PBE+D3(BJ) predicts that rhombohedral MoS₂ has a volume of the conventional unit cell (hexagonal axes, 9 atoms) of 154.5 Å³.
DFT (PBE) gives ScB₃C₃ in Pm3̄n a cell volume V (Z = 2) of 105.4 Å³.